Calculated properties

formula & space group & method & strongest infrared line [cm-1] & strongest infrared line's intensity [km/mol] & total infrared intensity [km/mol] & highest polar longitudinal frequency [cm-1] \\
\hline
SrCuCrS3 & P21/m & r²SCAN and HSE06 & 276 & 440 & 1938 & 346 \\
orthorhombic K2Pd3Se4 & Fddd & r²SCAN+rVV10 and r²SCAN & 87 & 118 & 515 & 255 \\
orthorhombic Ca2ScGaS5 & Cmc21 & DFT-r2SCAN & 241 & 779 & 4556 & 423 \\
monoclinic Mg2ZnO3 & Cc & DFT-r2SCAN & 476 & 709 & 2990 & 680 \\
K3Si(NO3)F6 & P63/mmc & DFT-r2SCAN & 1390 & 1690 & 4222 & 1429 \\
rhombohedral GeWF6 & R-3 & r²SCAN+U and HSE06 & 417 & 1310 & 3974 & 601 \\
Cu2CoSiO5 & C2/m & r²SCAN+U and HSE06 & 933 & 847 & 5361 & 1006 \\
LiDyO2 & Pnma & DFT-r2SCAN & 251 & 850 & 2816 & 708 \\
monoclinic KBPO4F & Cc & DFT-r2SCAN & 1001 & 1009 & 5377 & 1300 \\
TlCu3S2 & C2/m & DFT-r2SCAN & 169 & 388 & 1245 & 316 \\
triclinic Pd(AsF6)2 & P-1 & r²SCAN+rVV10 and HSE06 & 595 & 455 & 3524 & 786 \\
Ca2MoO4 & Pbca & r²SCAN+U and HSE06 & 512 & 1114 & 7286 & 720 \\
Sr3TbRhO6 & R-3c & DFT-r2SCAN & 483 & 1535 & 6488 & 595 \\
tetragonal ZnAl2Te4 & P-42m & r²SCAN+rVV10 and r²SCAN & 269 & 995 & 1746 & 374 \\
monoclinic Sr3Ti2VO9 & C2/m & r²SCAN+U and HSE06 & 64 & 7886 & 29909 & 836 \\
tetragonal Ba5Gd8Zn4O21 & I4/m & r²SCAN and HSE06 & 312 & 6432 & 29039 & 588 \\
Li4Ca2MgSi2N6 & C2/m & DFT-r2SCAN & 812 & 2233 & 13245 & 932 \\
tetragonal Mg2AuInS4 & I-42m & DFT-r2SCAN & 348 & 749 & 2678 & 389 \\
M-TbTaO4 & - & DFT-r2SCAN & 550 & 1291 & 5852 & 834 \\
SrSeO3 & P21/m & DFT-r2SCAN & 724 & 668 & 2263 & 823 \\
trigonal Mg7Mn5O12 & P3m1 & r²SCAN+U and HSE06 & 318 & 3749 & 15408 & 691 \\
C22H12MnO8 & P-1 & r²SCAN+rVV10 and HSE06 & 2915 & 8491 & 22342 & 3205 \\
KGdP4O12 & C2/c & r²SCAN and HSE06 & 986 & 2083 & 13091 & 1352 \\
monoclinic Mn(H2PO4)2·2H2O & P21/c & r²SCAN+U+rVV10 and HSE06 & 2994 & 5592 & 27522 & 3410 \\
tetragonal Sr3CaF8 & I4/mmm & DFT-r2SCAN & 228 & 1315 & 2727 & 409 \\
monoclinic MnFeF5 & C2/c & r²SCAN+U and HSE06 & 544 & 702 & 2413 & 674 \\
monoclinic YMnF5 & C2/c & r²SCAN+U and HSE06 & 464 & 535 & 2070 & 612 \\
C20H10CoN12 & P-1 & r²SCAN+rVV10 and HSE06 & 3126 & 7239 & 13897 & 3209 \\
monoclinic Na3GdBr6 & P21/c & r²SCAN+rVV10 and HSE06 & 147 & 126 & 1153 & 224 \\
VSb2O5 & Pnma & r²SCAN+U and PBEsol+U & 423 & 1398 & 6488 & 1019 \\
orthorhombic HoMoB4 & Pbam & DFT-r2SCAN & 184 & 194 & 1242 & 845 \\
trigonal AgTaTeO6 & P-31c & DFT-r2SCAN & 457 & 2967 & 7024 & 696 \\